First-principles data

When TiTaN2 (titanium tantalum nitride) (space group No. 194) is calculated with r2SCAN, from the Fermi surface, the average plasma frequency is 4.25 eV.